crystal	space group	functional	result
Li2SnSSe2	Imm2	PET-OMat-S (machine-learned potential)	volume of the unit cell 298.4 Å³; number of formula units Z 2; volume per atom 24.86 Å³
Li₃AgMg₂C₄O₁₂	No. 1	DFT (PBEsol)	volume of the unit cell 216.7 Å³; number of atoms in the cell 22; volume per atom 9.849 Å³